DFT results

Within Stillinger-Weber (force field), 10H-ZnS (P63mc) is found to have a conventional cell volume of 395.0 Å³ and a number of formula units Z of 10. Within DFT (r2SCAN), BaSr₃ZnAu (Pmm2, No. 25) is found to have a unit-cell volume of 236.4 Å³ and a number of atoms in the cell of 6. Within DFT (r2SCAN), Sc₂NiZnC (P4/mmm, No. 123) is found to have a unit cell volume of 75.45 Å³ and a number of formula units Z of 1. Zn₂NCl (Pna2₁, No. 33) was studied in DFT (PBEsol), where its cell volume equals 260.0 Å³ and its number of formula units Z equals 4. Mg₃B₄O (R3̄m, No. 166) was studied in DFT (r2SCAN), where its cell volume (hexagonal axes, 48 atoms) equals 455.5 Å³. Within DFT (r2SCAN), Ta₁₃W₃ (Pm3̄m, No. 221) is found to have a unit-cell volume (Z = 1) of 280.8 Å³. K3TbCl6 (P21/c) was studied in r2SCAN+rVV10, where its volume of the unit cell (Z = 2) equals 601.2 Å³ and its volume per atom equals 30.06 Å³. Within SevenNet-0 (machine-learned potential), Sc3MnAl3Si2 (P-62m) (remark: not the ground state) is found to have a unit cell volume of 150.8 Å³ and a number of formula units Z of 1. wurtzite zinc telluride was studied in PBE+D3(BJ), where its conventional cell volume equals 113.0 Å³ and its number of atoms in the cell equals 4. ruthenium (Ru) was studied in HSE12s, where its unit cell volume (2 atoms) equals 26.03 Å³ and its volume per atom equals 13.01 Å³. LuBiO₃ (Pnma, No. 62) was studied in r2SCAN+rVV10, where its volume of the unit cell (20 atoms) equals 304.8 Å³ and its volume per atom equals 15.24 Å³. Within MACE-MPA-0 (machine-learned potential), LaCuO3 (R-3c) is found to have a unit cell volume (hexagonal axes) of 355.1 Å³ and a number of formula units Z of 6. Within DFT (LDA), KLiI₂ (Cmcm, No. 63) is found to have a cell volume of 548.1 Å³, a number of formula units Z of 4 and a volume per atom of 34.26 Å³. Within PET-OMAD-S (machine-learned potential), Sr₆SeTe₅ (C2/m, No. 12) is found to have a conventional cell volume of 837.6 Å³, a number of formula units Z of 2 and a volume per atom of 34.90 Å³. ScZrMo₄ (F4̄3m, No. 216) was studied in optB88-vdW, where its unit cell volume equals 435.1 Å³, its number of atoms in the cell equals 24 and its volume per atom equals 18.13 Å³. Within r2SCAN+rVV10, Ba2PbSn2S5 (P-1) is found to have a unit cell volume of 548.6 Å³ and a number of atoms in the cell of 20. palladium (Pd) was studied in EAM (force field), where its cell volume V (4 atoms) equals 58.88 Å³. lead metastannate (PbSnO₃) (C2/m, No. 12) was studied in r2SCAN+rVV10, where its unit cell volume equals 295.7 Å³, its number of atoms in the cell equals 20 and its volume per atom equals 14.79 Å³. bismuth triiodide (BiI₃) (P3̄1m, No. 162) was studied in PBE+D3(BJ), where its conventional cell volume (Z = 2) equals 338.5 Å³. SrLaPt₆P₂ (P4mm, No. 99) was studied in DFT (r2SCAN), where its conventional cell volume equals 183.7 Å³, its number of atoms in the cell equals 10 and its volume per atom equals 18.37 Å³. GaAlNP (P3m1, No. 156) was studied in DFT (PBEsol), where its volume of the unit cell equals 60.11 Å³ and its number of atoms in the cell equals 4. SnPb₂Se₃ (P3̄m1, No. 164) was studied in HISS+SOC, where its conventional cell volume (6 atoms) equals 169.4 Å³. BaSeI (Immm, No. 71) was studied in hybrid DFT (HSE06), where its unit cell volume equals 500.5 Å³ and its number of atoms in the cell equals 12. Within DFT (r2SCAN), FeCo₈ (I4/mmm, No. 139) is found to have a unit-cell volume (18 atoms) of 197.3 Å³.